Simulation summary

With r2SCAN+rVV10, we obtain for C$_{13}$H$_{11}$ClN$_2$OPt in P$\bar{1}$ a magnitude of C$_Q$(Cl) of 34.1 MHz and a highest nuclear quadrupole resonance frequency of chlorine of 17.2 MHz.
Calculations on K$_2$VF$_5$·H$_2$O in C2/c with r2SCAN+U yield a magnitude of C$_Q$(V) of 11.5 MHz, a highest nuclear quadrupole resonance frequency of vanadium of 2.45 MHz, an EFG V$_{zz}$ (O) of -13.6 ×10²¹ V/m², an EFG asymmetry parameter η at the O site of 0.65, a magnitude of C$_Q$(O) of 8.44 MHz and a highest nuclear quadrupole resonance frequency of oxygen of 2.37 MHz.